DFT results

Task: estimate the DFT (r2SCAN) result for TiRh₄Zn₂Ge (P4/mmm).
Answer: interband imaginary permittivity ε″ at 0.5 eV 15, interband imaginary permittivity ε″ at 0.75 eV 20, interband imaginary permittivity ε″ at 1 eV 19, interband imaginary permittivity ε″ at 1.25 eV 21, interband imaginary permittivity ε″ at 1.5 eV 21 and interband imaginary permittivity ε″ at 2 eV 21

Q: What does DFT (r2SCAN) give for RhIr3 (Cmmm)?
A: The interband imaginary permittivity ε″ at 3 eV is 17 and the interband imaginary permittivity ε″ at 5 eV is 4.8.

Task: estimate the DFT (r2SCAN) result for Tc2Ru5Ir (Amm2).
Answer: interband imaginary permittivity ε″ at 3 eV 37 and interband imaginary permittivity ε″ at 5 eV 9.9

Task: estimate the DFT (r2SCAN) result for Ag₅ZnAl₆ (C2/m).
Answer: interband imaginary permittivity ε″ at 0.5 eV 115, interband imaginary permittivity ε″ at 0.75 eV 51, interband imaginary permittivity ε″ at 1 eV 35, interband imaginary permittivity ε″ at 1.25 eV 26, interband imaginary permittivity ε″ at 1.5 eV 22 and interband imaginary permittivity ε″ at 2 eV 18